{"formula": "monoclinic PbHf2KO6", "sg": "#15", "xc": "r²SCAN", "near-Fermi-level density of states (DOS, window half-width ≈ 0.4 eV) [states/eV per atom]": 0.211}